Simulation summary

| Formula | Space group | Functional | Remark | Result |
|---|---|---|---|---|
| cubic IrAsTe | P2<sub>1</sub>3, no. 198 | r²SCAN | signs depend on the cell's orientation | frequency-doubling coefficient d<sub>14</sub> -29.9 pm/V |
| ZnIn3AsTe4 | P1 | r²SCAN | signs depend on the cell's orientation | frequency-doubling coefficient d<sub>16</sub> 2.18 pm/V; frequency-doubling coefficient d<sub>33</sub> -1.10 pm/V; frequency-doubling coefficient d<sub>32</sub> 0.92 pm/V; frequency-doubling coefficient d<sub>31</sub> 0.68 pm/V |